Calculated properties

- In2NiGd (space group Cmcm, #63): DFT-r2SCAN convex hull distance ΔE_hull 0.0 meV atom⁻¹, atomization energy per atom 3.87 eV atom⁻¹, Fermi-level density of states 0.42 per eV per atom, unrenormalised electronic heat capacity coefficient 4.00 mJ/(mol K²), calculated density 8.86 g/cm^3
- Sc8Ni2BaO15 (space group Cmc2_1, #36): r²SCAN+U, quasi-harmonic to first order, at constant pressure, with the electrons' part, if any CP (r²SCAN+U, T = 300 K) 512 J/(mol K)
- Gd3CoSn (space group Pm-3m): PBEsol+DMFT Sommerfeld coefficient 9.670 mJ/(mol K²)
- Al2ZnRh4Mg (space group P4/mmm, #123): DFT-r2SCAN convex hull distance ΔE_hull 0.0 meV atom⁻¹, atomization energy per atom 4.89 eV atom⁻¹, Fermi-level density of states 0.26 per eV per atom, unrenormalised electronic heat capacity coefficient 4.88 mJ/(mol K²), calculated density 8.55 g/cm^3
- Cu3SF2 (space group Imm2, #44): DFT-r2SCAN convex hull distance ΔE_hull 101 meV atom⁻¹, atomization energy per atom 3.66 eV atom⁻¹, Fermi-level density of states 0.32 per eV per atom, unrenormalised electronic heat capacity coefficient 4.56 mJ/(mol K²), calculated density 5.76 g/cm^3
- GaCaGe3 (space group P2_1/m, #11): DFT-r2SCAN convex hull distance ΔE_hull 112 meV atom⁻¹, atomization energy per atom 3.58 eV atom⁻¹, Fermi-level density of states 0.20 per eV per atom, unrenormalised electronic heat capacity coefficient 2.40 mJ/(mol K²), calculated density 4.81 g/cm^3
- Al2Co5GeB2 (space group P4/mbm, #127): DFT-r2SCAN convex hull distance ΔE_hull 35 meV atom⁻¹, atomization energy per atom 5.02 eV atom⁻¹, Fermi-level density of states 0.30 per eV per atom, unrenormalised electronic heat capacity coefficient 7.1 mJ/(mol K²), calculated density 7.32 g/cm^3
- Cs2KCdF6 (space group Fm-3m): DFT-r2SCAN convex hull distance ΔE_hull 0.0 meV atom⁻¹, atomization energy per atom 3.42 eV atom⁻¹, Fermi-level density of states 0.73 per eV per atom, unrenormalised electronic heat capacity coefficient 17.3 mJ/(mol K²), calculated density 4.40 g/cm^3
- La2ScZrSb4 (space group P2/m): r²SCAN+rVV10 convex hull distance ΔE_hull 34 meV atom⁻¹, atomization energy per atom 4.95 eV atom⁻¹, Fermi-level density of states 0.31 per eV per atom, unrenormalised electronic heat capacity coefficient 5.84 mJ/(mol K²), calculated density 6.37 g/cm^3, SOC-corrected formation energy -1.222 eV atom⁻¹
- FeIr2Pd (space group R-3m): DFT-r2SCAN convex hull distance ΔE_hull 114 meV atom⁻¹, atomization energy per atom 5.77 eV atom⁻¹, Fermi-level density of states 1.10 per eV per atom, unrenormalised electronic heat capacity coefficient 10.36 mJ/(mol K²), calculated density 16.33 g/cm^3, SOC-corrected formation energy -0.028 eV atom⁻¹
- YMg2Cu9 (space group P63/mmc): DFT-r2SCAN entropy of lattice vibrations at 50 K 32 J/(mol K), entropy of lattice vibrations at 100 K 126 J/(mol K), entropy of lattice vibrations at 200 K 287 J/(mol K), entropy of lattice vibrations at 298 K 396 J/(mol K), entropy of lattice vibrations at 600 K 599 J/(mol K), entropy of lattice vibrations at 1000 K 750 J/(mol K)
- VAuAg2S4 (space group I-42m, #121): DFT-r2SCAN convex hull distance ΔE_hull 87 meV atom⁻¹, atomization energy per atom 3.61 eV atom⁻¹, Fermi-level density of states 0.08 per eV per atom, unrenormalised electronic heat capacity coefficient 1.44 mJ/(mol K²), calculated density 5.61 g/cm^3, SOC-corrected formation energy -0.401 eV atom⁻¹
- ZrLaGe (space group I4/mmm, #139): DFT-r2SCAN convex hull distance ΔE_hull 38 meV atom⁻¹, atomization energy per atom 5.25 eV atom⁻¹, Fermi-level density of states 0.61 per eV per atom, unrenormalised electronic heat capacity coefficient 4.32 mJ/(mol K²), calculated density 6.44 g/cm^3
- calcite-type LuBO3: DFT-r2SCAN heat capacity Cv at 50 K 15.0 J/(mol K), heat capacity Cv at 100 K 36.0 J/(mol K), heat capacity Cv at 200 K 64.0 J/(mol K), heat capacity Cv at 298 K 81.0 J/(mol K), heat capacity Cv at 600 K 106.5 J/(mol K), heat capacity Cv at 1000 K 117.0 J/(mol K)
- Pt3Ni2 (space group P4/m, #83): PBEsol, harmonic ω_upper/ω_lower for the first phonon band gap (PBEsol, 1 if none) 1, ZPE (PBEsol) 28.3 meV atom⁻¹, harmonic lattice entropy at 298 K from PBEsol phonons 175.5 J/(mol K)
- V2ZrHfAs2 (space group I4mm, #107): DFT-r2SCAN convex hull distance ΔE_hull 7 meV atom⁻¹, atomization energy per atom 5.45 eV atom⁻¹, Fermi-level density of states 0.50 per eV per atom, unrenormalised electronic heat capacity coefficient 7.14 mJ/(mol K²), calculated density 8.71 g/cm^3, SOC-corrected formation energy -0.925 eV atom⁻¹
- Bi4In3Mg2 (space group C2/m, #12): r²SCAN+rVV10 convex hull distance ΔE_hull 127 meV atom⁻¹, atomization energy per atom 2.43 eV atom⁻¹, Fermi-level density of states 0.32 per eV per atom, unrenormalised electronic heat capacity coefficient 6.75 mJ/(mol K²), calculated density 7.89 g/cm^3, SOC-corrected formation energy -0.014 eV atom⁻¹
- PdSO4 (space group P4_2/m, #84): DFT-r2SCAN entropy of lattice vibrations at 50 K 9.6 J/(mol K), entropy of lattice vibrations at 100 K 28.8 J/(mol K), entropy of lattice vibrations at 200 K 67.2 J/(mol K), entropy of lattice vibrations at 298 K 100.8 J/(mol K), entropy of lattice vibrations at 600 K 180.0 J/(mol K), entropy of lattice vibrations at 1000 K 249.0 J/(mol K)
- Ir2Mg4Sr (space group P4_2/mnm, #136): DFT-r2SCAN convex hull distance ΔE_hull 58 meV atom⁻¹, atomization energy per atom 3.56 eV atom⁻¹, Fermi-level density of states 0.37 per eV per atom, unrenormalised electronic heat capacity coefficient 6.09 mJ/(mol K²), calculated density 6.53 g/cm^3, SOC-corrected formation energy -0.260 eV atom⁻¹
- chalcopyrite MgSiAs2 (space group I-42d): DFT-r2SCAN average linear CTE at 300 K 4.373 ×10⁻⁶ K⁻¹, Grüneisen constant γ at 300 K 0.549, heat capacity Cp at 300 K 88.72 J/(mol K), standard entropy at 298.15 K 113.08 J/(mol K)
- Zn3Mg (space group R-3m, #166): DFT-r2SCAN convex hull distance ΔE_hull 24 meV atom⁻¹, atomization energy per atom 1.64 eV atom⁻¹, Fermi-level density of states 0.25 per eV per atom, unrenormalised electronic heat capacity coefficient 2.32 mJ/(mol K²), calculated density 5.75 g/cm^3
- HgSO4 (space group Pmn2_1, #31): DFT-r2SCAN heat capacity Cv at 50 K 34.2 J/(mol K), heat capacity Cv at 100 K 57.6 J/(mol K), heat capacity Cv at 200 K 83.4 J/(mol K), heat capacity Cv at 298 K 102.0 J/(mol K), heat capacity Cv at 600 K 130.2 J/(mol K), heat capacity Cv at 1000 K 141.6 J/(mol K); vs experimental value: heat capacity = 102.3 J/(mol K) (298 K)
- Mg3CoAu2 (space group P4/mmm): PBEsol+DMFT Sommerfeld coefficient 8.754 mJ/(mol K²)
- AuSmAs2 (space group Cmce, #64): DFT-r2SCAN (remark: 4f levels left out) convex hull distance ΔE_hull 59 meV atom⁻¹, Fermi-level density of states 0.15 per eV per atom, unrenormalised electronic heat capacity coefficient 1.36 mJ/(mol K²), calculated density 9.75 g/cm^3, SOC-corrected formation energy -0.861 eV atom⁻¹